Simulation summary

At the r2SCAN+rVV10 level, monoclinic SnY5Te5 [C2/m, no. 12] shows a 450 nm reflectance of 32 %, a 550 nm reflectance of 30 %, a 633 nm reflectance of 28 % and a 650 nm reflectance of 28 %.
According to r2SCAN, hexagonal TiNi2Si [P63/mmc, no. 194] has a 450 nm reflectance of 57 %, a 550 nm reflectance of 52 %, a 633 nm reflectance of 48 % and a 650 nm reflectance of 46 %.